First-principles data

* PdCu$_{2}$In intermetallic [P4/mmm]: PET-OMAD-S (machine-learned potential) unit-cell volume (4 atoms) 57.20 Å³
* Ti2NiAl3 [P63/mmc]: PET-OMat-S (machine-learned potential) unit-cell volume 179.6 Å³, number of formula units Z 2, volume per atom 14.96 Å³